{"compound": "AlGeBi", "space_group": "Pm", "method": "r2SCAN+rVV10", "atomic volume [A^3/atom]": 25}
{"compound": "CrPd3Rh5", "space_group": "Imm2", "method": "r2SCAN meta-GGA", "remark": "doubtful", "atomic volume [A^3/atom]": 14}
{"compound": "Na5Fe3Sb2O10", "space_group": "P1", "method": "r2SCAN+U", "atomic volume [A^3/atom]": 12}
{"compound": "Cu2Bi2O2SSe", "space_group": "P4mm", "method": "r2SCAN+D3(BJ)", "atomic volume [A^3/atom]": 16}